Computed values

Al2B3N5 [Imm2] | r²SCAN | lowest optical phonon frequency at Γ (imaginary shown as negative): 255.4 cm-1 | directionally averaged linear coefficient of thermal expansion (CTE) at 300 K: 2.724 10⁻⁶/K | thermodynamic Grüneisen parameter γ_th at 300 K: 0.926 | isobaric heat capacity C_p at T = 300 K: 118.0 J/(mol K) | entropy (298.15 K): 66.07 J/(mol K)
hcp Fe [P63/mmc] | r²SCAN | lowest optical phonon frequency at Γ (imaginary shown as negative): 245.2 cm-1 | directionally averaged linear coefficient of thermal expansion (CTE) at 300 K: 7.457 10⁻⁶/K | basal-plane linear expansion coefficient α_⊥ at 300 K: 6.109 10⁻⁶/K | linear thermal expansion coefficient parallel to the c axis at 300 K: 10.15 10⁻⁶/K | thermodynamic Grüneisen parameter γ_th at 300 K: 1.868 | isobaric heat capacity C_p at T = 300 K: 23.11 J/(mol K); vs measured: Fe (Fe I, Im-3m): Grüneisen parameter = 1.68; Fe (Im-3m): linear thermal expansion coefficient = 12.3 10⁻⁶/K (298 K), linear thermal expansion coefficient = 11.8 10⁻⁶/K (average value); Fe (bcc (alpha), Im-3m): linear thermal expansion coefficient = 11.7 10⁻⁶/K (298 K); Fe (bcc, Im-3m): heat capacity = 24.6 J/(mol K)
tetragonal GaMgPt2 [No. 123] | GGA-PBEsol | lowest optical phonon frequency at Γ (imaginary shown as negative): 65.29 cm-1 | directionally averaged linear coefficient of thermal expansion (CTE) at 300 K: 12.22 10⁻⁶/K | thermodynamic Grüneisen parameter γ_th at 300 K: 2.234 | isobaric heat capacity C_p at T = 300 K: 97.36 J/(mol K) | entropy (298.15 K): 144.88 J/(mol K)
orthorhombic Zr3HfN4 [No. 47] | GGA-PBEsol | lowest optical phonon frequency at Γ (imaginary shown as negative): 126.7 cm-1 | directionally averaged linear coefficient of thermal expansion (CTE) at 300 K: 6.109 10⁻⁶/K | thermodynamic Grüneisen parameter γ_th at 300 K: 1.786 | isobaric heat capacity C_p at T = 300 K: 160.08 J/(mol K) | entropy (298.15 K): 157.60 J/(mol K)
β-niobium monohydride (NbH) | r²SCAN | lowest optical phonon frequency at Γ (imaginary shown as negative): 153.3 cm-1 | directionally averaged linear coefficient of thermal expansion (CTE) at 300 K: 5.019 10⁻⁶/K | thermodynamic Grüneisen parameter γ_th at 300 K: 1.347 | isobaric heat capacity C_p at T = 300 K: 26.06 J/(mol K) | entropy (298.15 K): 31.92 J/(mol K)
cubic AgCa2Si [No. 225] | r²SCAN | lowest optical phonon frequency at Γ (imaginary shown as negative): 78.22 cm-1 | directionally averaged linear coefficient of thermal expansion (CTE) at 300 K: 16.82 10⁻⁶/K | thermodynamic Grüneisen parameter γ_th at 300 K: 1.470 | isobaric heat capacity C_p at T = 300 K: 98.36 J/(mol K) | entropy (298.15 K): 156.40 J/(mol K)
tetragonal Ga3InP2Sb2 [No. 115] | PET-OMAD-S (machine-learned potential) | lowest optical phonon frequency at Γ (imaginary shown as negative): 34.77 cm-1 | directionally averaged linear coefficient of thermal expansion (CTE) at 300 K: 5.463 10⁻⁶/K | thermodynamic Grüneisen parameter γ_th at 300 K: 0.638 | isobaric heat capacity C_p at T = 300 K: 186.24 J/(mol K) | entropy (298.15 K): 282.56 J/(mol K)
hexagonal MgS (magnesium sulfide) [No. 186], initial space group P63mc | GGA-PBEsol | lowest optical phonon frequency at Γ (imaginary shown as negative): 43.60 cm-1 | directionally averaged linear coefficient of thermal expansion (CTE) at 300 K: 4.319 10⁻⁶/K | basal-plane linear expansion coefficient α_⊥ at 300 K: 4.399 10⁻⁶/K | linear thermal expansion coefficient parallel to the c axis at 300 K: 4.159 10⁻⁶/K | thermodynamic Grüneisen parameter γ_th at 300 K: 0.468 | isobaric heat capacity C_p at T = 300 K: 43.92 J/(mol K); vs measured: MgS (Fm-3m): heat capacity = 45.6 J/(mol K) (298 K); MgS (cubic, Fm-3m): linear thermal expansion coefficient = 14.6 10⁻⁶/K